DFT results

With HSE, we obtain for Hg<sub>2</sub>CuRb<sub>3</sub>F<sub>9</sub> (C2/m, No. 12) a calculated energy gap of 2.61 eV.
With r2SCAN with spin–orbit coupling, we obtain for p-type carriers in Lu<sub>2</sub>CCl<sub>2</sub> (R-3m, No. 166) (remark: The undoped crystal's own electrons and holes change the coefficient by 10 μV/K or more up to 10¹⁹ per cm³ at 900 K, and the second set's often at heavier doping and lower temperature too. Those values hang on the gap, and on giving electrons and holes the same relaxation time. r2SCAN usually makes a gap too narrow. HSE06 gives these bands a gap of 1.68 eV) a maximum PF/τ at 300 K of 26 ×10¹⁰ W/(m K² s), a maximum PF/τ at 600 K of 65 ×10¹⁰ W/(m K² s) and a maximum PF/τ at 900 K of 80 ×10¹⁰ W/(m K² s).
With r²SCAN, we obtain for Sc4CoRu2In (R-3m) a K<sub>0</sub> of 115 GPa.
With r²SCAN, we obtain for Cu<sub>3</sub>Ni<sub>2</sub>La<sub>3</sub> (P-62m, No. 189) a mass density of 6.90 g cm⁻³, an E<sub>hull</sub> (compound itself excluded from the hull) of 57 meV atom⁻¹, a cohesive energy (E<sub>coh</sub>) of 4.27 eV/atom and a DOS at E<sub>F</sub> of 0.72 per eV per atom.
Calculations on Li<sub>3</sub>NaCl<sub>4</sub> (Imm2, No. 44) with HSE yield an effective mass of electrons of 0.50 m_0.
Calculations on Ti8C4O3N (R-3m) with r²SCAN yield an elastic tensor component C<sub>11</sub> of 473 GPa, an elastic tensor component C<sub>12</sub> of 143 GPa, an elastic tensor component C<sub>13</sub> of 141 GPa, an elastic tensor component C<sub>33</sub> of 460 GPa, an elastic tensor component C<sub>44</sub> of 166 GPa and an elastic tensor component C<sub>14</sub> of -9.7 GPa.
Calculations on zircon-type VScO<sub>4</sub> (I4<sub>1</sub>/amd, No. 141) (-2.4% uniaxial strain along [001]) with vdW-DF3-opt2 yield a strain energy of 5.560 meV atom⁻¹ and a stress along the uniaxial loading direction (positive for tension) of -6.385 GPa.
Calculations on Co<sub>3</sub>Si (Pm-3m, No. 221) (spins ferromagnetic) with HSE yield a density of states within about 0.4 eV of the Fermi energy of 0.285 states/eV per atom, a spin polarisation of the electronic states near the Fermi level of -14.10 % and a largest on-site spin moment of 1.752 μ_B.